HSE06 predicts that a complex of a N dopant on an O site and the Cu interstitial in corundum (aluminium oxide) (remark: the host may rearrange around N_O–Cu_i(-2); shallow levels aren't counted) has a q$_{min}$ (most negative stable charge) of -2 e.
HSE06 predicts that a vacancy of O next to a vacancy of Ti in anatase TiO2 (space group I41/amd) (remark: shallow levels aren't counted) has a q$_{min}$ (most negative stable charge) of -2 e.
HSE06 gives a complex of a vacant P site and the H interstitial in zincblende gallium(III) phosphide (remark: v_P–H_i(-2) can rearrange into a lower defect; v_P–H_i can rearrange into a lower defect; shallow levels aren't counted) a q$_{min}$ (most negative stable charge) of -2 e.
HSE06 gives a W dopant on an In site in monoclinic indium gallium zinc oxide (InGaZnO$_{4}$) (space group P2/m, No. 10) (atomically ordered alloy) (remark: shallow levels aren't counted) a q$_{min}$ (most negative stable charge) of 1 e.